Simulation summary

[HSE06 with spin–orbit coupling] CdSnP₂ chalcopyrite: Seebeck coefficient α at 900 K without doping = -418 μV K⁻¹
[DFT (r2SCAN)] GdRu2Ge2 [I4/mmm]: modulus of the ruthenium nuclear quadrupole coupling e²Qq/h = 49.4 MHz, maximum ruthenium nuclear quadrupole resonance (NQR) frequency = 14.8 MHz, EFG tensor eigenvalue V_zz for Ge = 7.21 ×10²¹ V/m², η_Q(Ge) = 0.00, modulus of the germanium nuclear quadrupole coupling e²Qq/h = 34.2 MHz, maximum germanium nuclear quadrupole resonance (NQR) frequency = 5.69 MHz
[r2SCAN+rVV10] PbI2 [P3m1], sheet, 1 layer: cleaving energy = 0.18 J/m2
[r2SCAN and PBEsol+U] ZnMnSe2 [P3m1] (remark: signs depend on the cell's orientation): piezoelectric strain constant d15 = 3.7 pC/N, piezoelectric strain constant d22 = -1.8 pC/N, piezoelectric strain constant d31 = 0.9 pC/N, piezoelectric strain constant d33 = -1.3 pC/N